Calculated properties

Pd3PtIn4 (space group R3); r²SCAN; 4d orbital population per Pd atom (occupied states) 9.4; centre of gravity of the occupied Pd 4d states with respect to the Fermi energy -3.05 eV; 5d orbital population per Pt atom (occupied states) 9.1; centre of gravity of the occupied Pt 5d states with respect to the Fermi energy -3.23 eV; 5s orbital population per In atom (occupied states) 1.0; centre of gravity of the occupied In 5s states with respect to the Fermi energy -6.13 eV
HNPa₂Se₂ (space group Ibam); r²SCAN; 1s orbital population per H atom (occupied states) 1.0; centre of gravity of the occupied H 1s states with respect to the Fermi energy -5.13 eV; 4p orbital population per Se atom (occupied states) 4.3; centre of gravity of the occupied Se 4p states with respect to the Fermi energy -3.76 eV
YPd4In2Ga (space group R-3m); r²SCAN; 4d orbital population per Y atom (occupied states) 2.0; centre of gravity of the occupied Y 4d states with respect to the Fermi energy -2.97 eV; 4d orbital population per Pd atom (occupied states) 9.3; centre of gravity of the occupied Pd 4d states with respect to the Fermi energy -3.42 eV; 5s orbital population per In atom (occupied states) 1.1; centre of gravity of the occupied In 5s states with respect to the Fermi energy -6.36 eV
GdY3Ni4 (space group Pm); r²SCAN; 3d orbital population per Ni atom (occupied states) 8.9; centre of gravity of the occupied Ni 3d states with respect to the Fermi energy -1.85 eV
Ga₃NiY₂ (space group Pmm2); r²SCAN; 4d orbital population per Y atom (occupied states) 2.1; centre of gravity of the occupied Y 4d states with respect to the Fermi energy -2.35 eV; 3d orbital population per Ni atom (occupied states) 8.9; centre of gravity of the occupied Ni 3d states with respect to the Fermi energy -1.77 eV; 4s orbital population per Ga atom (occupied states) 1.1; centre of gravity of the occupied Ga 4s states with respect to the Fermi energy -6.82 eV
In6Ga2Sn (space group C2/m); r²SCAN; 5s orbital population per In atom (occupied states) 1.3; centre of gravity of the occupied In 5s states with respect to the Fermi energy -4.58 eV; 5p orbital population per In atom (occupied states) 1.7; centre of gravity of the occupied In 5p states with respect to the Fermi energy -3.68 eV; 4s orbital population per Ga atom (occupied states) 1.3; centre of gravity of the occupied Ga 4s states with respect to the Fermi energy -5.29 eV
Y2Cu4Ga3Sn (space group P-4m2); r²SCAN; 4d orbital population per Y atom (occupied states) 2.1; centre of gravity of the occupied Y 4d states with respect to the Fermi energy -2.30 eV; 3d orbital population per Cu atom (occupied states) 9.7; centre of gravity of the occupied Cu 3d states with respect to the Fermi energy -3.44 eV; 4s orbital population per Ga atom (occupied states) 1.2; centre of gravity of the occupied Ga 4s states with respect to the Fermi energy -6.69 eV
K4SrNp3O12 (space group Im-3m); r2SCAN+U; 2p orbital population per O atom (occupied states) 4.7; VBM-referenced center of mass of the occupied O 2p partial DOS -1.96 eV
RhSbS (space group P213); r²SCAN; 4d orbital population per Rh atom (occupied states) 8.2; VBM-referenced center of mass of the occupied Rh 4d partial DOS -2.35 eV; 5s orbital population per Sb atom (occupied states) 1.6; VBM-referenced center of mass of the occupied Sb 5s partial DOS -9.03 eV; 5p orbital population per Sb atom (occupied states) 2.9; VBM-referenced center of mass of the occupied Sb 5p partial DOS -3.22 eV
Pd14PtTe (space group Amm2); r²SCAN; 5p orbital population per Te atom (occupied states) 3.6; centre of gravity of the occupied Te 5p states with respect to the Fermi energy -5.89 eV
C₁₂H₉ClN₂O₄S (space group Cc); r2SCAN+rVV10; 2p orbital population per C atom (occupied states) 2.8; VBM-referenced center of mass of the occupied C 2p partial DOS -4.66 eV; 1s orbital population per H atom (occupied states) 0.7; VBM-referenced center of mass of the occupied H 1s partial DOS -5.91 eV; 2p orbital population per O atom (occupied states) 4.6; VBM-referenced center of mass of the occupied O 2p partial DOS -3.62 eV
InLa₄NSn (space group Cmcm); r²SCAN; 2p orbital population per N atom (occupied states) 3.9; centre of gravity of the occupied N 2p states with respect to the Fermi energy -3.13 eV
AlGa₂O₆V (space group C2/c); r2SCAN+U; 3d orbital population per V atom (occupied states) 3.1; VBM-referenced center of mass of the occupied V 3d partial DOS -2.08 eV; 2p orbital population per O atom (occupied states) 5.0; VBM-referenced center of mass of the occupied O 2p partial DOS -4.27 eV
Ir₂Zr₃ (space group P-3m1); r²SCAN; 4d orbital population per Zr atom (occupied states) 2.9; centre of gravity of the occupied Zr 4d states with respect to the Fermi energy -2.74 eV; 5d orbital population per Ir atom (occupied states) 7.9; centre of gravity of the occupied Ir 5d states with respect to the Fermi energy -3.58 eV
CdClCs₂I₃ (space group Immm); r2SCAN+rVV10; 3p orbital population per Cl atom (occupied states) 5.7; VBM-referenced center of mass of the occupied Cl 3p partial DOS -1.74 eV
Al₄La₆Pt₁₃ (space group Im-3m); r²SCAN; 3p orbital population per Al atom (occupied states) 2.1; centre of gravity of the occupied Al 3p states with respect to the Fermi energy -3.80 eV